Simulation summary

At the r²SCAN level, tetragonal Li2HgSiTe4 (No. 121) shows a unit cell volume (Z = 2) of 489.1 Å³.
At the MACE-MPA-0 (machine-learned potential) level, orthorhombic NaLi2Se9 (No. 44) shows a unit cell volume of 620.4 Å³, a number of formula units Z of 2 and a volume per atom of 25.85 Å³.